Simulation summary

Compound, Space group, Theory, Remark, Result
Hf₂CCl₂, "P3̄m1, #164", r²SCAN+D4, -, total spin moment 0.00 μB per formula unit
PaO, "Pm3̄m, #221", r²SCAN, the magnetic order is undecided, net magnetic moment per formula unit 0.7 μB
Nb₃N₂, "P6₃/mmc, #194", r²SCAN+rVV10, -, magnetic moment 0.00 μB per formula unit
BaFe₂Te₃, "Cmcm, #63", AM05, another spin order may be lower, total magnetic moment 4.81 μB per formula unit
LiCaAl₆, "Fm3̄m, #225", r²SCAN, -, net magnetic moment 0.00 μB/formula unit
CoNi₃Cu₃, "R3m, #160", GGA-PBEsol, another spin order may be lower, net moment 3.31 μB/formula unit
Mo₄Fe₂C, "Fd3̄m, #227", GGA-PBE, -, total spin moment 2.95 μB per formula unit
YIn₃O₃, "P4/nmm, #129", r²SCAN, -, magnetic moment 0.00 μB/formula unit
Ti₃GeO₈, "I4̄2m, #121", HSE, -, magnetic moment per formula unit 0.00 μB
Cu₄CoAl₅, "P4/mmm, #123", GGA-PBEsol, -, magnetic moment 0.41 μB per formula unit
AlVO₃, "R3̄, #148", HSE, -, net magnetic moment per formula unit 0.00 μB
Hg₃ZnSe₄, "I4̄2m, #121", HSEsol, -, magnetic moment per formula unit 0.00 μB
NbNiTe₅, "Cmcm, #63", r²SCAN+rVV10, -, net magnetic moment 0.00 μB per formula unit
SrC₂O₂N₂, "R3c, #161", r²SCANh, -, total magnetic moment 0.00 μB per formula unit
NiPd₅, "P4/mmm, #123", r²SCAN, -, total magnetic moment 2.67 μB/formula unit
NbSn₁₃, "Pm, #6", r²SCAN, -, total magnetic moment 0.00 μB/formula unit
MgMn2Ni3Si3, Pnma, r²SCAN, -, net moment 6.16 μB per formula unit
CrIr₃, "Pm3̄m, #221", r²SCAN, -, total spin moment 1.31 μB/formula unit
GdCrTeO₆, "P3̄1c, #163", r²SCAN+U, -, net magnetic moment per formula unit 0.00 μB
CsZr₁₂Si₁₂Sb₈Te₄, "Fmmm, #69", r²SCAN+rVV10, -, total magnetic moment per formula unit 0.00 μB
SrMgMo₆S₈, "P1, #1", r²SCAN+rVV10, -, total magnetic moment per formula unit 0.00 μB
Ac₂CrO₆, "C2/c, #15", r²SCAN+U, -, total spin moment per formula unit 0.00 μB
Pt₇Ni₄, "P1̄, #2", TM, -, net moment 5.66 μB/formula unit
Ta₂MoFe, "Fm3̄m, #225", r²SCAN, -, magnetic moment per formula unit 0.00 μB
TiRu₄Al₅, "Cmmm, #65", r²SCAN, -, total magnetic moment 0.00 μB/formula unit
K₂Zn₃S₄, "Ibam, #72", GGA-PBE, -, magnetic moment 0.00 μB/formula unit
Ga2GeTe4, C2, r²SCAN+rVV10, -, total spin moment per formula unit 0.00 μB
L21 MnCo₂Al, -, GGA-PBEsol, -, net moment per formula unit 4.01 μB
NaCu₃Zn₂Ru₂O₁₂, "Pn3̄, #201", r²SCAN+U, -, total magnetic moment per formula unit 0.00 μB
LiNb₆Ir, "Pm3̄, #200", r²SCAN, -, net moment 0.00 μB/formula unit
Pb₂ZnReO₆, "I4/m, #87", DFT-LDA, -, total magnetic moment 0.00 μB/formula unit
La₂Pd₁₅Au₂, "R3̄m, #166", r²SCAN, -, net moment per formula unit 0.00 μB